DFT results

Task: estimate the r2SCAN with HSE06 band edges result for aluminum incorporated on the tin sublattice in ordered chalcopyrite zinc tin diphosphide (under the most favorable growth conditions for the defect).
Answer: formation energy with Fermi level in mid gap -0.02 eV

Task: estimate the r2SCAN+U result for BaMn(CO3)F2 [#176].
Answer: bulk over shear modulus 2.02, longitudinal sound speed 4.86 km/s, transverse sound speed 2.65 km/s, mean sound speed 2.96 km/s, Debye temperature 376 K and minimum lattice thermal conductivity 1.0 W/(m K)